r2SCAN+rVV10 run on Ag3PdBr8 (space group R-3m) finished: layer work function = 6.32 eV, layer net moment = 1 μB per formula unit, layer thickness between outermost nuclei = 2.96 Å, layer strain when freed = 0.9 %, layer spacing in the crystal = 5.89 Å, shortest contact between layers = 3.66 Å